According to mBEEF, WGe2 in I4/mmm has a D(E) averaged from about 0.4 eV below to about 0.4 eV above EF of 0.251 states/eV per atom.
According to HISS, a neutral B interstitial in Ta3W2Mo2P7 in P3m1 (42-atom cell) has a D(E) averaged from about 0.4 eV below to about 0.4 eV above EF of 0.303 states/eV per atom.
At the r²SCAN level, tetragonal ordered TiCoCuGa₀.₅Al₀.₅ in #115 shows a D(E) averaged from about 0.4 eV below to about 0.4 eV above EF of 0.734 states/eV per atom.
According to r2SCAN+SOC, a neutral Mo antisite on the Rh site in orthorhombic Mo₂IrRh in #25 (cell size N_atoms = 32) has a D(E) averaged from about 0.4 eV below to about 0.4 eV above EF of 0.797 states/eV per atom.
According to r2SCAN+rVV10, cubic ScHfIrCo in #216 has a D(E) averaged from about 0.4 eV below to about 0.4 eV above EF of 0.337 states/eV per atom, a spin polarization near EF of 64.10 % and a maximum spin magnetic moment on a single atom of 1.483 Bohr magnetons.
At the HSE06 level, a neutral Ga interstitial in La2IrPt3Ga4 in P-4m2 (30-atom cell) shows a D(E) averaged from about 0.4 eV below to about 0.4 eV above EF of 0.404 states/eV per atom.
At the r2SCAN+rVV10 level, As4SeS in P-3m1 shows a D(E) averaged from about 0.4 eV below to about 0.4 eV above EF of 0.383 states/eV per atom.
According to HSE03, a neutral Ge vacancy (site 1 of 3) in tetragonal Ca₂Pt₃PdGe₄ in #115 (cell size N_atoms = 30) has a D(E) averaged from about 0.4 eV below to about 0.4 eV above EF of 0.446 states/eV per atom.
At the EV93 level, tetragonal CuFeCo₄Se₈ in #119 (remark: not the ground state) shows a D(E) averaged from about 0.4 eV below to about 0.4 eV above EF of 0.497 states/eV per atom, a spin polarization near EF of -14.67 % and a maximum spin magnetic moment on a single atom of 2.884 Bohr magnetons.
At the LDA level, tetragonal La₅Cd₂Sn in #140 shows a D(E) averaged from about 0.4 eV below to about 0.4 eV above EF of 1.307 states/eV per atom.
According to HSE06, AlB2-type zirconium boride has a D(E) averaged from about 0.4 eV below to about 0.4 eV above EF of 0.093 states/eV per atom.
According to r2SCAN+SOC, Mg2La8In in C2/m has a D(E) averaged from about 0.4 eV below to about 0.4 eV above EF of 1.076 states/eV per atom.